DFT results

| Formula | Theory | Remark | Result |
|---|---|---|---|
| CuGaO2(01-12) with a PbSe(100) overlayer | r2SCAN+rVV10 | - | work of separation 0.670 J/m²; shortest distance across 2.79 Å; interface dipole -0.547 eV |
| Pd(111)/HfGeO4(112) interface | r2SCAN+rVV10 | this method failed a lab check: a work of adhesion's change between two substrates | work of separation 1.56 J/m²; work of adhesion (at most twice the metal's surface energy) 1.56 J/m²; contact angle 100 degrees |
| TlSbTe2(10-14) with a BaMoO3(100) overlayer | r2SCAN+rVV10 | this method failed a lab check: work of separation | work of separation 0.88 J/m² |
| hexagonal MoTe2(0001) with a TlAgTe(100) overlayer | r2SCAN+rVV10 | - | work of separation 0.312 J/m²; shortest distance across 3.43 Å; interface dipole -0.157 eV |
| KHoS2(10-14) with a SiGe(110) overlayer | r2SCAN+rVV10 | - | work of separation 0.65 J/m²; shortest distance across 2.28 Å; interface dipole 1.65 eV |
| cubic ZnS(110) with a Ti2AlN(0001) overlayer | r2SCAN+rVV10 | this method failed a lab check: work of separation | work of separation 2.91 J/m² |
| Si3Ge(112) [diamond structure (110)] with an InAs(110) overlayer | r2SCAN+rVV10 | - | work of separation 1.54 J/m²; shortest distance across 2.36 Å; interface dipole -0.55 eV |
| GeF2(101) with a Ni3P(101) overlayer | r2SCAN+rVV10 | this method failed a lab check: work of separation | work of separation 0.89 J/m² |
| VP(10-10) with a HfRu(110) overlayer | r2SCAN+rVV10 | - | work of separation 3.57 J/m²; shortest distance across 2.36 Å; contact potential -0.41 eV |
| Ga2AsP(100) [zincblende (110)] with a SiGe(110) overlayer | r2SCAN+rVV10 | - | work of separation 2.55 J/m²; shortest distance across 2.29 Å; interface dipole 0.169 eV |
| WC(10-10) with a TiAl(110) overlayer | r2SCAN+rVV10 | - | work of separation 4.81 J/m²; shortest distance across 2.17 Å; contact potential -1.36 eV |
| RbHoO2(0001) with a CaF2(111) overlayer, coincidence cell 2 | r2SCAN+rVV10 | - | work of separation 0.129 J/m²; shortest distance across 3.18 Å; interface dipole 0.191 eV |